We ran BLYP on Nb5Fe [P4/mmm] (remark: doubtful) and found that its total spin moment is 0.43 μB per formula unit. We ran r2SCAN meta-GGA on SrCa3Cu4N4 [P-42m] and found that its magnetic moment per formula unit is 0.00 μB. We ran r2SCAN meta-GGA on pyrite-type MgSe₂ [Pa3̄, #205] and found that its magnetic moment is 0.00 μB per formula unit. When Co₃Ga₂Ge [Cmmm, #65] is calculated with r2SCAN meta-GGA, the magnetic moment is 1.93 μB/formula unit. We ran GGA-PBE on Mn₃Ge [Pm3̄m, #221] (remark: other calculations of this phase find no net moment) and found that its net magnetic moment is 5.23 μB/formula unit. When Li₅Rh₆Ni₂C₄ [Cmmm, #65] is calculated with GGA-PBE, the net moment per formula unit is 0.00 μB. We ran r2SCAN meta-GGA on Bi₄WMoO₁₂ [P2₁, #4] and found that its total magnetic moment per formula unit is 0.00 μB. When NbVCl6 [I4/mmm] is calculated with OFR2 (remark: not the ground state), the total magnetic moment is 0.00 μB per formula unit.